Computed values

| Crystal | Symmetry | Functional | Remark | Onset of direct absorption at 1 per μm [eV] | Calculated onset above band gap [eV] | Onset of direct absorption at 10 per μm [eV] | Direct absorption at 589 nm [per μm] | Efficiency of an ideal solar cell 0.5 μm thick by direct absorption [%] |
|---|---|---|---|---|---|---|---|---|
| Rb3TiF6 | P-1 | r2SCAN+U shifted to the HSE06 gap | - | 8.11 | 4.77 | 8.33 | 0.00 | 0.1 |
| LiMoF4 | P21/c | r2SCAN+U shifted to the HSE06 gap | - | 4.50 | 0.51 | 5.21 | 0.00 | 0.0 |
| C6H11N3O3 | P21 | r2SCAN+rVV10 shifted to the HSE06 gap | - | 6.47 | 0.25 | 6.55 | 0.00 | 0.0 |
| Ba3Lu2WO9 | P-3m1 | r2SCAN shifted to the HSE06 gap | - | 3.99 | 0.15 | 4.72 | 0.00 | 0.0 |
| Tm3AuO6 | P-1 | r2SCAN shifted to the HSE06 gap | 4f levels left out | 3.72 | 0.14 | 4.27 | 0.00 | 0.5 |
| K3Na2InBr6 | C2/m | r2SCAN+rVV10 shifted to the HSE06 gap | - | 3.85 | 0.03 | 4.23 | 0.00 | 0.2 |
| PdPtF6 | R-3 | r2SCAN shifted to the HSE06 gap | - | 3.60 | 0.44 | 4.00 | 0.00 | 0.8 |
| InHf3F15 | R-3c | r2SCAN shifted to the HSE06 gap | - | 8.72 | 0.16 | 8.86 | 0.00 | 0.0 |
| NaSr2DyF8 | I-4m2 | r2SCAN shifted to the HSE06 gap | 4f levels left out | 9.31 | 0.36 | 9.84 | 0.00 | 0.0 |
| NaSn2F5 | P42/nbc | r2SCAN shifted to the HSE06 gap | - | 4.80 | 0.33 | 5.06 | 0.00 | 0.0 |
| Ra2SrCl6 | Immm | r2SCAN+rVV10 shifted to the HSE06 gap | - | 6.67 | 0.21 | 7.26 | 0.00 | 0.0 |
| CsRbNiH6 | P3m1 | r2SCAN+rVV10 shifted to the HSE06 gap | - | 4.28 | 0.06 | 4.54 | 0.00 | 0.0 |
| CuC8H16S4Br | I4 | r2SCAN+rVV10 shifted to the HSE06 gap | - | 4.04 | 0.15 | 5.34 | 0.00 | 0.0 |
| C11H15N3OS | P-1 | r2SCAN+rVV10 shifted to the HSE06 gap | - | 3.81 | 0.08 | 3.85 | 0.00 | 0.3 |
| TlSiF5 | Imm2 | r2SCAN shifted to the HSE06 gap | - | 6.98 | 0.44 | 7.10 | 0.00 | 0.0 |
| C6H7NO3S | Pca21 | r2SCAN+rVV10 shifted to the HSE06 gap | - | 5.52 | 0.00 | 5.60 | 0.00 | 0.0 |
| C12H18N6O | C2/c | r2SCAN+rVV10 shifted to the HSE06 gap | - | 4.00 | 0.05 | 4.11 | 0.00 | 0.0 |
| α-cristobalite SiO2 | - | r2SCAN shifted to the HSE06 gap | - | 9.15 | 1.64 | 9.55 | 0.00 | 0.0 |
| MgMn2Si4O12 | C2 | r2SCAN+U shifted to the HSE06 gap | - | 3.36 | 0.37 | 4.66 | 0.00 | 1.6 |
| Cu15Ta3Nb2S20 | P-42m | r2SCAN shifted to the HSE06 gap | - | 3.14 | 0.45 | 3.39 | 0.00 | 2.8 |
| InSnCl3 | R3c | r2SCAN+rVV10 shifted to the HSE06 gap | - | 3.83 | 0.13 | 3.92 | 0.00 | 0.2 |
| Ag2TeO3 | P21/c | r2SCAN shifted to the HSE06 gap | - | 3.57 | 0.45 | 4.02 | 0.00 | 1.1 |
| MgGaBO4 | Cmcm | r2SCAN shifted to the HSE06 gap | - | 5.32 | 0.41 | 6.76 | 0.00 | 0.0 |
| Sr2ZnTeO6 | C2/m | r2SCAN shifted to the HSE06 gap | - | 4.06 | 0.60 | 4.70 | 0.00 | 0.0 |